Simulation summary

Task: estimate the PBEsol result for Ba$_{2}$ZnGe (Fm-3m).
Answer: calculated band gap 0.0 eV

Task: estimate the PBEsol result for Mo$_{3}$CrC$_{4}$ (100) (Imm2) (5.7 Å slab).
Answer: calculated band gap 0.0 eV

Q: What does HSE06 give for Hf$_{2}$Ti$_{4}$In$_{2}$C (101) (I4/mmm) (4.9 Å slab)?
A: The calculated band gap is 0.0 eV.

Task: estimate the SOGGA11 result for RuPd$_{5}$GeSi$_{2}$ (Amm2).
Answer: calculated band gap 0.0 eV